When manganese(II) fluoride (MnF₂) in Pbcn, #60 is calculated with r2SCAN+U, the Cv (T = 50 K) is 12.9 J/(mol K), the Cv (T = 100 K) is 33.9 J/(mol K), the Cv (T = 200 K) is 57.3 J/(mol K), the Cv (T = 298 K) is 65.7 J/(mol K), the Cv (T = 600 K) is 72.3 J/(mol K) and the Cv (T = 1000 K) is 73.8 J/(mol K). Experiment gives MnF2 (P42/mnm) a heat capacity of 16.24 cal/(mol K) (298 K).
We ran DFT (r2SCAN) on CoPt₄Cu₅ in P-1, #2 and found that its energy above hull (E_hull) is 28 meV atom⁻¹, its cohesive energy is 4.83 eV per atom, its D(EF) is 0.53 per eV per atom, its bare electronic specific heat coefficient γ is 12.5 mJ/(mol K²), its crystallographic density Dx is 14.61 g cm⁻³ and its ΔEf with SOC is -0.128 eV per atom.
When TiVGe in Ima2, #46 is calculated with PBEsol+DMFT, the Sommerfeld coefficient γ is 7.125 mJ/(mol K²).
When La₃RhGa in C2/m, #12 is calculated with DFT (r2SCAN), the energy above hull (E_hull) is 78 meV atom⁻¹, the cohesive energy is 4.58 eV per atom, the D(EF) is 0.76 per eV per atom, the bare electronic specific heat coefficient γ is 8.95 mJ/(mol K²) and the crystallographic density Dx is 6.75 g cm⁻³.
We ran PBEsol+DMFT on CoAgCu6 in Pmm2 and found that its Sommerfeld coefficient γ is 29.552 mJ/(mol K²).
When AgNi₂AlTe₄ in I-42m, #121 (constrained to the AgZn₂AlTe₄ lattice) is calculated with PBEsol+DMFT, the Sommerfeld coefficient γ is 26.064 mJ/(mol K²).
We ran DFT (r2SCAN) on Ti4Mn3Pt in Pmmm and found that its cohesive energy is 4.64 eV per atom, its D(EF) is 0.45 per eV per atom, its bare electronic specific heat coefficient γ is 8.56 mJ/(mol K²), its crystallographic density Dx is 8.27 g cm⁻³ and its ΔEf with SOC is -0.374 eV per atom.
When Li4IrGa2 in R-3m is calculated with r2SCAN, quasi-harmonic to first order, at constant pressure, with the electrons' part, if any, the Cp(300 K) from r2SCAN is 158.2 J/(mol K).
We ran DFT (r2SCAN) on Sc₂TiAuO in P4/mmm, #123 and found that its energy above hull (E_hull) is 63 meV atom⁻¹, its cohesive energy is 5.43 eV per atom, its D(EF) is 0.33 per eV per atom, its bare electronic specific heat coefficient γ is 3.85 mJ/(mol K²), its crystallographic density Dx is 7.45 g cm⁻³ and its ΔEf with SOC is -1.654 eV per atom.
When MnCoPdAl in F-43m, #216 is calculated with DFT (r2SCAN), the energy above hull (E_hull) is 20 meV atom⁻¹, the cohesive energy is 4.45 eV per atom, the D(EF) is 0.23 per eV per atom, the bare electronic specific heat coefficient γ is 2.12 mJ/(mol K²) and the crystallographic density Dx is 7.80 g cm⁻³.
When Fe2W2MoO12 in Pbcn is calculated with harmonic phonons (r2SCAN+U, with PBEsol+U's Born charges), the ω_upper/ω_lower of the lowest-lying phonon gap (r2SCAN+U, 1 if none) is 1.92, the zero-point energy (r2SCAN+U) is 71.5 meV atom⁻¹, the S_vib (298 K, r2SCAN+U) is 376 J/(mol K) and the r2SCAN+U harmonic constant-volume heat capacity at 298 K is 314 J/(mol K).
We ran DFT-PBEsol on InAlBAs₃ in Pmn2₁, #31 and found that its lowest optical-branch frequency at the BZ center (negative for an imaginary mode) is 45.21 cm^-1, its direction-averaged CLTE at 300 K is 4.514 ×10⁻⁶ K⁻¹, its Grüneisen constant γ at 300 K is 0.594, its Cp (300 K) is 130.32 J/(mol K) and its third-law entropy at 298.15 K is 172.50 J/(mol K).
When amorphous Zr61Si39 oxide is calculated with r2SCAN+rVV10 (remark: a learned potential made the glass), the S_vib(300 K) is 2.06 k_B per atom and the zero-point energy is 82.0 meV atom⁻¹.
We ran PBEsol+DMFT on CaTi₂Cu₃ in P4/mmm, #123 (constrained to the CaTi₂Ir₃ lattice) and found that its Sommerfeld coefficient γ is 28.170 mJ/(mol K²).
We ran DFT (r2SCAN) on Ca₂Ni₄PdAs₃ in P-4m2, #115 and found that its energy above hull (E_hull) is 61 meV atom⁻¹, its cohesive energy is 4.19 eV per atom, its D(EF) is 0.68 per eV per atom, its bare electronic specific heat coefficient γ is 16.0 mJ/(mol K²) and its crystallographic density Dx is 6.68 g cm⁻³.
When SrZn7Al5 in Imm2 is calculated with DFT (r2SCAN), the energy above hull (E_hull) is 89 meV atom⁻¹, the cohesive energy is 2.40 eV per atom, the D(EF) is 0.29 per eV per atom, the bare electronic specific heat coefficient γ is 8.8 mJ/(mol K²) and the crystallographic density Dx is 5.12 g cm⁻³.
We ran PBEsol+DMFT on CrRhAu in P4/nmm, #129 (remark: not the ground state) and found that its Sommerfeld coefficient γ is 23.166 mJ/(mol K²).
When Ti₈ON₇ in Fm-3m, #225 is calculated with DFT (r2SCAN), the Cv (T = 50 K) is 14 J/(mol K), the Cv (T = 100 K) is 88 J/(mol K), the Cv (T = 200 K) is 221 J/(mol K), the Cv (T = 298 K) is 294 J/(mol K), the Cv (T = 600 K) is 368 J/(mol K) and the Cv (T = 1000 K) is 387 J/(mol K).
We ran r2SCAN+rVV10 on Si₆₂N₃₂H₆ glass (ρ = 2.383 g/cm³) (remark: a learned potential made the glass) and found that its S_vib(300 K) is 1.70 k_B per atom and its zero-point energy is 95.0 meV atom⁻¹.
When Sc₅Ni₂Au in I4/mcm, #140 is calculated with DFT (r2SCAN), the energy above hull (E_hull) is 24 meV atom⁻¹, the cohesive energy is 4.60 eV per atom, the D(EF) is 0.91 per eV per atom, the bare electronic specific heat coefficient γ is 17.20 mJ/(mol K²), the crystallographic density Dx is 5.88 g cm⁻³ and the ΔEf with SOC is -0.502 eV per atom.
When TiWCr₂ in Fm-3m, #225 is calculated with DFT-PBEsol, the lowest optical-branch frequency at the BZ center (negative for an imaginary mode) is 222.2 cm^-1, the direction-averaged CLTE at 300 K is 6.415 ×10⁻⁶ K⁻¹, the Grüneisen constant γ at 300 K is 1.594, the Cp (300 K) is 93.84 J/(mol K) and the third-law entropy at 298.15 K is 106.24 J/(mol K).
When Nb2Ga5 in P4/mbm is calculated with DFT (r2SCAN), the energy above hull (E_hull) is 51 meV atom⁻¹, the cohesive energy is 4.18 eV per atom, the D(EF) is 0.36 per eV per atom, the bare electronic specific heat coefficient γ is 6.02 mJ/(mol K²) and the crystallographic density Dx is 7.45 g cm⁻³.
When Sc₄CuRu₃ in Im-3m, #229 is calculated with DFT-PBEsol, the direction-averaged CLTE at 300 K is 9.755 ×10⁻⁶ K⁻¹, the Grüneisen constant γ at 300 K is 1.697, the Cp (300 K) is 192.72 J/(mol K) and the third-law entropy at 298.15 K is 253.68 J/(mol K).
When BaTb₂ZnO₅ in Pnma, #62 is calculated with DFT (r2SCAN), the Cv (T = 50 K) is 40.5 J/(mol K), the Cv (T = 100 K) is 95.4 J/(mol K), the Cv (T = 200 K) is 161.1 J/(mol K), the Cv (T = 298 K) is 189.9 J/(mol K), the Cv (T = 600 K) is 214.2 J/(mol K) and the Cv (T = 1000 K) is 220.5 J/(mol K).
We ran DFT (r2SCAN) on Zr₂Ni₂Zn in P4/mbm, #127 and found that its energy above hull (E_hull) is 11 meV atom⁻¹, its cohesive energy is 4.87 eV per atom, its D(EF) is 0.77 per eV per atom, its bare electronic specific heat coefficient γ is 9.05 mJ/(mol K²) and its crystallographic density Dx is 7.57 g cm⁻³.
When OsTeSe in P2₁3, #198 (element: Te) is calculated with a learned potential, harmonic, at constant volume, on a structure that the potential relaxed and DFT didn't, the harmonic phonon heat capacity at 298 K calculated with a machine-learned potential is 69.9 J/(mol K).
We ran PET-OMAD-S (machine-learned potential) on NbCd₃ in Pm-3m, #221 and found that its lowest optical-branch frequency at the BZ center (negative for an imaginary mode) is 108.6 cm^-1, its direction-averaged CLTE at 300 K is 12.52 ×10⁻⁶ K⁻¹, its Grüneisen constant γ at 300 K is 1.920, its Cp (300 K) is 98.72 J/(mol K) and its third-law entropy at 298.15 K is 157.96 J/(mol K).
When T′-neodymium cuprate (Nd2CuO4) in I4/mmm, #139 is calculated with DFT (r2SCAN), the Cv (T = 50 K) is 25.2 J/(mol K), the Cv (T = 100 K) is 67.2 J/(mol K), the Cv (T = 200 K) is 121.1 J/(mol K), the Cv (T = 298 K) is 145.6 J/(mol K), the Cv (T = 600 K) is 165.9 J/(mol K) and the Cv (T = 1000 K) is 171.5 J/(mol K).
We ran r2SCAN, harmonic on beta-Ge3N4 in P63/m and found that its first phonon band gap edge ratio from r2SCAN (upper/lower, 1 when there is no gap) is 1.62, its DFT-r2SCAN zero point energy is 88.5 meV atom⁻¹ and its S_vib(298 K, r2SCAN) is 105.0 J/(mol K). Experiment gives Ge3N4 (phase not stated) a standard entropy of 167 J/(mol K) (298 K).
We ran DFT (r2SCAN) on Ni₅Pt₆Ge in Immm, #71 and found that its energy above hull (E_hull) is 24 meV atom⁻¹, its cohesive energy is 5.28 eV per atom, its D(EF) is 0.92 per eV per atom, its bare electronic specific heat coefficient γ is 25.9 mJ/(mol K²), its crystallographic density Dx is 15.89 g cm⁻³ and its ΔEf with SOC is -0.161 eV per atom.
When chromium titanium aluminum carbide (TiCr₂AlC₂) in P6₃/mmc, #194 (-1% axial strain in the [0001] direction) is calculated with PBEsol+DMFT, the Sommerfeld coefficient γ is 17.082 mJ/(mol K²).
We ran DFT (r2SCAN) on Li14Cr2N8H in P-3 and found that its energy above hull (E_hull) is 0.0 meV atom⁻¹, its cohesive energy is 3.53 eV per atom, its D(EF) is 0.35 per eV per atom, its bare electronic specific heat coefficient γ is 20.5 mJ/(mol K²) and its crystallographic density Dx is 2.19 g cm⁻³.